r2SCAN meta-GGA predicts that tetragonal Ca2MnO4 [I4/mmm] has a volume of the unit cell of 160.4 Å³ and a number of atoms in the cell of 14.
rSCAN predicts that orthorhombic WMo2Si6 [C222] has a volume of the unit cell of 239.9 Å³, a number of atoms in the cell of 18 and a volume per atom of 13.33 Å³.
rev-vdW-DF2 gives monoclinic SbNSe [P21/c] a volume of the unit cell (Z = 4) of 371.9 Å³.
PET-OMat-S (machine-learned potential) gives BaZnSi [P-6m2] a volume of the unit cell (3 atoms) of 81.82 Å³.
r2SCAN meta-GGA predicts that rock-salt GaN has a volume of the unit cell (Z = 4) of 74.99 Å³.
HSE06 hybrid DFT gives hexagonal LuCuGe [P63mc] a volume of the unit cell of 108.4 Å³, a number of atoms in the cell of 6 and a volume per atom of 18.06 Å³.
r2SCAN+rVV10 gives tetragonal YBi2O4Br [P4/mmm] a volume of the unit cell of 136.7 Å³ and a number of formula units Z of 1.
r2SCAN meta-GGA predicts that tetragonal Sr2Pt3Al4Si [P-4m2] has a volume of the unit cell (Z = 1) of 197.3 Å³.
HSE06 hybrid DFT predicts that Ba2LaBiO6 [R-3] has a volume of the unit cell (hexagonal axes, 30 atoms) of 506.6 Å³.
r2SCAN meta-GGA gives monoclinic Co3Ir7 [C2/m] a volume of the unit cell (20 atoms) of 267.2 Å³ and a volume per atom of 13.36 Å³.
DFT (PBEsol) gives cubic IrSi [P213] a volume of the unit cell of 105.8 Å³ and a number of formula units Z of 4.
DFT (PBEsol) gives 1T-TiTe2 [P-3m1] a volume of the unit cell of 76.18 Å³, a number of atoms in the cell of 3 and a volume per atom of 25.39 Å³.
r2SCAN meta-GGA gives rhombohedral Gd12Ga6Al10Hf3O48 [R-3] a volume of the unit cell (hexagonal axes) of 2851 Å³ and a number of formula units Z of 3.
HSE06 hybrid DFT gives RhPt2Al2 [C2/m] a volume of the unit cell (10 atoms) of 149.4 Å³.
DFT (PBEsol) gives trigonal RuCu2Al6 [P-3m1] a volume of the unit cell (Z = 1) of 144.8 Å³.
r2SCAN meta-GGA predicts that monoclinic BiMgS2Br [C2/m] has a volume of the unit cell (20 atoms) of 481.6 Å³.